First-principles data

1. AgGaC4N4 (space group P-43m): hybrid DFT (HSE06) calculated minimum vertical band gap 5.823 eV
2. monoclinic InSeS (space group P2₁/c, no. 14): HISS calculated minimum vertical band gap 2.792 eV
3. cubic NaBaHgBi (space group F4̄3m, no. 216), +1.5% (111) biaxial strain, out-of-plane dimension fixed: QSGW calculated minimum vertical band gap 1.280 eV
4. monoclinic Rb₂LaBiS₄ (space group P2/m, no. 10): DFT (LDA) calculated minimum vertical band gap 2.034 eV
5. HgZn6Se7 (space group R3m): DFT-PBEsol calculated minimum vertical band gap 0.291 eV
6. orthorhombic ordered Hf₀.₂₅Ti₀.₇₅O₂ (space group Immm, no. 71), +1.6% uniaxial deformation along [100], cell otherwise fixed: DFT-PBEsol calculated minimum vertical band gap 2.121 eV
7. rhombohedral MgCd₃STe₃ (space group R3m, no. 160): TPSSh calculated minimum vertical band gap 1.288 eV
8. orthorhombic Cs₂La₂ZnCdTe₆ (space group Amm2, no. 38): ωB97X calculated minimum vertical band gap 6.764 eV
9. orthorhombic YIn₂Ga₂N₅ (space group Immm, no. 71): DFT-PBEsol calculated minimum vertical band gap 0.655 eV
10. TaPtGa (space group F-43m): hybrid DFT (HSE06) calculated minimum vertical band gap 1.643 eV
11. monoclinic SOF₂ (space group P2₁/c, no. 14), under 1 GPa: HSE06+D3(BJ) calculated minimum vertical band gap 6.676 eV
12. CdBr2, sheet, two layers, turned 180°, Br over Cd: HSE06@PBE calculated minimum vertical band gap 4.176 eV
13. NiCrF6 (space group R-3): DFT (r2SCAN) calculated minimum vertical band gap 0.505 eV
14. monoclinic BiSb₃S₄Te₂ (space group Cm, no. 8), ε_[010] = -2%, uniaxial: HSE06+D3(BJ) calculated minimum vertical band gap 0.922 eV
15. trigonal NaIrS₂ (space group P3̄m1, no. 164): DFT (LDA) calculated minimum vertical band gap 1.205 eV
16. monoclinic Mg₂ZnCdTe₄ (space group Pm, no. 6): AM05 calculated minimum vertical band gap 1.565 eV